r²SCAN with spin–orbit coupling run on MgHg3Se4 [P-43m], holes (remark: The undoped crystal's own electrons and holes change the coefficient by 10 μV/K or more up to 10¹⁸ per cm³ at 300 K, up to 10¹⁹ at 600 K and up to 10²⁰ at 900 K, and the second set's often at heavier doping and lower temperature too. Those values, of which some even have their sign reversed, hang on the gap, and on giving electrons and holes the same relaxation time. r2SCAN usually makes a gap too narrow. HSE06 gives these bands a gap of 0.65 eV) finished: Seebeck coefficient at 600 K (doping 1e+18 per cm³) = -106 μV/K, Seebeck coefficient at 600 K (doping 1e+19 per cm³) = 339 μV/K, Seebeck coefficient at 600 K (doping 1e+20 per cm³) = 244 μV/K, Seebeck coefficient at 600 K (doping 1e+21 per cm³) = 108 μV/K
MS-PBEl run on Hf3Pt2NiAl3 [P-62m] finished: density of states within about 0.2 eV of the Fermi level = 0.289 states/eV per atom
r2SCAN meta-GGA run on SrSO4 [P6422, hexagonal], evaluated at temperature T = 600 K finished: isochoric heat capacity = 2.13 MJ/(m³ K)
r²SCAN+rVV10 with HSE06 band edges run on Mg2P2Se6 [R-3, rhombohedral], substitutional Br impurity at the Se site (Br_Se) finished: emission width at 300 K (hole capture at charge -1) = 0.39 eV
r²SCAN+rVV10 run on FeAsS [P21/c], (100) surface, no spin finished: surface energy = 1.4 J/m²
r2SCAN meta-GGA run on WFe2CoP2 [Pmn21] finished: gain of a non-collinear order over the lowest collinear one = 0.0 meV per magnetic atom, gain of a non-collinear order with the crystal held = 0.0 meV per magnetic atom, gain of a non-coplanar order over the lowest flat or collinear one = 0.0 meV per magnetic atom, gain of the lowest order found, collinear or not, over the try's own = 0.0 meV per magnetic atom, net moment per magnetic atom with spins free to turn = 1.60 μB, magnetisation with spins free to turn = 0.80 T
r2SCAN meta-GGA run on Zr3Zn5 [Cmmm] finished: mean interband ε2 from 800 to 2500 nm = 31
r2SCAN meta-GGA run on Zr3IrPdAuZn3 [P-6, hexagonal] finished: permittivity at 633 nm (ε1) = 3.3, permittivity at 633 nm (ε2) = 25
PBEsol+DMFT run on Sr6FeCoC8 [P-1], on the lattice of Ba6FeCoC8 finished: largest lasting moment of a d shell in the paramagnet = 1.213 μB, largest instantaneous moment of a d shell = 1.822 μB, mass enhancement of the quasiparticles = 2.275
r2SCAN meta-GGA run on SmBS3 [Pna21, orthorhombic] finished: strongest Raman line = 429 cm-1, strongest Raman line percent of area = 10, strongest Raman line efficiency = 150 ×10⁻⁹ per cm per sr, total Raman efficiency = 1500 ×10⁻⁹ per cm per sr, mean electronic permittivity = 6.22
rev-vdW-DF2 run on AlSCl [R3m, rhombohedral] finished: calculated band gap = 3.6 eV
r²SCAN+U run on MnVSbO6 [Pbcn, orthorhombic], evaluated at temperature T = 600 K finished: median free path (heat carriers) = 16 nm, median speed (heat carriers) = 3.2 km/s, median lifetime (heat carriers) = 4.4 ps